Computed values

Task: estimate the hybrid DFT (HSE06) result for Ca on Si's site in amorphous Si3N4 (remark: this method failed its lab check in oxides; a learned potential made the glass).
Answer: standard deviation of the (-1/-2) charge transition level above the VBM across sites 0.63 eV

Task: estimate the hybrid DFT (HSE06) result for Fe at the La position (Fe_La) in a-La40O60 (remark: this method failed its lab check; a learned potential made the glass).
Answer: standard deviation of the (+1/0) charge transition level above the VBM across sites 0.20 eV, standard deviation of the (0/-1) charge transition level above the VBM across sites 0.16 eV and standard deviation of the (-1/-2) charge transition level above the VBM across sites 0.18 eV

Task: estimate the hybrid DFT (HSE06) result for interstitial H in amorphous ZrSiO4 (remark: this method failed its lab check; a learned potential made the glass).
Answer: standard deviation of the (+1/-1) charge transition level above the VBM across sites 0.12 eV